Simulation summary

CrV4S8 (space group No. 194)
functional: DFT (r2SCAN)
vibrational entropy at 50 K: 10 J/(mol K)
vibrational entropy at 100 K: 53 J/(mol K)
vibrational entropy at 200 K: 172 J/(mol K)
vibrational entropy at 298 K: 273 J/(mol K)
vibrational entropy at 600 K: 480 J/(mol K)
vibrational entropy at 1000 K: 642 J/(mol K)